CaPdO3 (Cmcm); PET-OMAD-S (machine-learned potential); lowest ω_opt(Γ) (< 0 if imaginary) 131.3 cm-1; average linear CTE at 300 K 8.861 ×10⁻⁶ K⁻¹; overall Grueneisen parameter (T = 300 K) 1.398; isobaric heat capacity at 300 K 97.20 J/(mol K); S_298.15 87.35 J/(mol K)
Ni₂MnTi₃P₆O₂₄ (R3); r²SCAN+U; constant-volume heat capacity at 50 K 76 J/(mol K); constant-volume heat capacity at 100 K 227 J/(mol K); constant-volume heat capacity at 200 K 450 J/(mol K); constant-volume heat capacity at 298 K 587 J/(mol K); constant-volume heat capacity at 600 K 778 J/(mol K); constant-volume heat capacity at 1000 K 846 J/(mol K)
Co3AgRu3 (I4mm); PBEsol+DMFT; linear specific heat coefficient γ 77.70 mJ/(mol K²)
double perovskite LuBa₂SbO₆; r²SCAN; vib. entropy (50 K) 21 J/(mol K); vib. entropy (100 K) 75 J/(mol K); vib. entropy (200 K) 173 J/(mol K); vib. entropy (298 K) 248 J/(mol K); vib. entropy (600 K) 404 J/(mol K); vib. entropy (1000 K) 527 J/(mol K)
La3BeSbS7 (P63); r²SCAN; vib. entropy (50 K) 46 J/(mol K); vib. entropy (100 K) 133 J/(mol K); vib. entropy (200 K) 282 J/(mol K); vib. entropy (298 K) 388 J/(mol K); vib. entropy (600 K) 587 J/(mol K); vib. entropy (1000 K) 737 J/(mol K)
Co4Zn (I4/m); PBEsol+DMFT; linear specific heat coefficient γ 69.65 mJ/(mol K²)
MgNb₂Sc (P4/mmm); PBEsol+DMFT; linear specific heat coefficient γ 10.772 mJ/(mol K²)
NiCuGeS₄ (Imma); r²SCAN; hull distance 33 meV/atom; atomisation energy per atom 3.87 eV per atom; DOS(EF) 0.26 per eV per atom; unrenormalized Sommerfeld coefficient γ0 4.27 mJ/(mol K²); crystal density 4.57 g cm⁻³